Simulation summary

compound & space group & system & functional & remark & result \\
\hline
Pd$_{4}$Pt & I4/m & - & r2SCAN + SOC & - & magnetic anisotropy constant K -6.16 MJ/m³; magnetic anisotropy energy (MAE) -0.58 meV per magnetic atom; magnetization due to electron spin 0.34 T \\
Ag$_{3}$Ga$_{4}$ & P$\bar{1}$ & - & DFT-r2SCAN & - & absorption cross section per unit volume of a small sphere in water from 400 to 700 nm 8.1 μm²/μm³; absorption cross section per unit volume of a small sphere in water from 700 to 1350 nm 2.5 μm²/μm³ \\
AlMnRu$_{2}$ & P4/mmm & - & DFT-r2SCAN & - & slope of ln(magnetic moment) vs. ln(volume) 1.41; modulus of hydrostatic compression 215 GPa \\
Y10In3Te3 & P-62m & - & DFT-r2SCAN & - & yttrium 4d density of states at the Fermi energy per eV per yttrium atom 0.62; indium 5s density of states at the Fermi energy per eV per indium atom 0.005; indium 5p density of states at the Fermi energy per eV per indium atom 0.14; tellurium 5s density of states at the Fermi energy per eV per tellurium atom 0.007; tellurium 5p density of states at the Fermi energy per eV per tellurium atom 0.038 \\
BiZr$_{2}$ & C2/m & - & DFT-r2SCAN & - & cell volume per atom 24 Å3/atom \\
Sr4Bi2O & P21/m & electrons & r2SCAN + SOC & The undoped crystal's own electrons and holes change the coefficient by 10 μV/K or more up to 10¹⁸ per cm³ at 600 K and up to 10¹⁹ at 900 K, and the second set's often at heavier doping and lower temperature too. Those values hang on the gap, and on giving electrons and holes the same relaxation time. r2SCAN usually makes a gap too narrow. HSE06 gives these bands a gap of 0.14 eV & Seebeck coefficient S at T = 300 K and doping concentration 1e+18 cm⁻³ -186 μV/K; Seebeck coefficient S at T = 300 K and doping concentration 1e+19 cm⁻³ -74 μV/K; Seebeck coefficient S at T = 300 K and doping concentration 1e+20 cm⁻³ -32 μV/K \\
C15 Ir$_{2}$La & - & - & DFT-HSE06 & - & lowest Γ-point phonon frequency excluding acoustic modes (imaginary reported as negative) 61.09 cm^-1 \\
HfPtRuZn & F$\bar{4}$3m & - & DFT-r2SCAN & - & absorption cross section per unit volume of a small sphere in water from 400 to 700 nm 13 μm²/μm³; absorption cross section per unit volume of a small sphere in water from 700 to 1350 nm 4.3 μm²/μm³ \\
barium aluminum oxide (BaAl$_{2}$O$_{4}$) & Ama2 & - & r2SCAN shifted to the HSE06 gap & - & absorption threshold for vertical transitions at α = 1 μm⁻¹ 6.53 eV; calculated absorption onset relative to the band gap 0.96 eV; absorption threshold for vertical transitions at α = 10 μm⁻¹ 7.16 eV; α$_{dir}$(589 nm) 0.00 per μm; ideal solar cell efficiency for a 0.5 μm thick absorber with direct absorption only 0.0 % \\
Mo$_{2}$O$_{6}$TiV & R3 & uniaxial strain ∥ [0001]: +1% & DFT-HSE06 & doubtful & calculated electronic band gap 0.0 eV \\
AuNi$_{2}$Pt$_{3}$ & P4/mmm & under an applied pressure of 5 GPa & EAM (force field) & - & cell volume per atom 13 Å3/atom \\
Ag2NiCr3Se8 & R-3m & - & DFT-r2SCAN & - & principal component of the electric field gradient at the chromium site 1.33 ×10²¹ V/m²; η of the EFG at Cr 0.80; magnitude of e²qQ/h at the Cr site 4.84 MHz; highest Cr NQR frequency 2.66 MHz \\
PtSiTi & Pnma & (001) surface, Ti-terminated, with Si beneath & DFT-r2SCAN & - & vacuum work function 4.3 eV \\
MgSiAs$_{2}$(100) (I$\bar{4}$2d) on a GdInO$_{3}$(11$\bar{2}$0) (P6$_{3}$cm) substrate & - & - & r2SCAN+rVV10 with HSE06 band edges & 4f levels left out & valence band offset (film relative to the substrate) 2.50 eV; conduction band offset (film relative to the substrate) 0.714 eV \\
Ca$_{2}$Cu$_{3}$Ge$_{5}$ & Ibam & - & DFT-r2SCAN & - & principal component of the electric field gradient at the calcium site 1.08 ×10²¹ V/m²; η of the EFG at Ca 0.60; magnitude of e²qQ/h at the Ca site 1.07 MHz; highest Ca NQR frequency 0.220 MHz \\
Ca$_{3}$OSe$_{2}$ & C2/c & - & DFT-r2SCAN & - & electron DOS mass m$_{de}$ 1.3 m_e; N$_{c}$ at 300 K 3.9e+19 cm^-3; spacing of the two lowest CBs 0.09 eV; hole effective mass 1.5 m_e; hole density-of-states effective mass 2.4 m_e; hole effective density of states (Nv) at 300 K 9.3e+19 cm^-3 \\